DFT results

With r²SCAN, we obtain for LaSbF8 (P2_1/m) a m_e* (11° from [10−1]) of 0.95 mₑ, an electron effective mass along b of 0.96 mₑ and a m_e* (18° from [101]) of 1.4 mₑ. Calculations on NaCu4As3O12 (C2/c) with r²SCAN yield a m_e* (9° from a*) of 4.7 mₑ.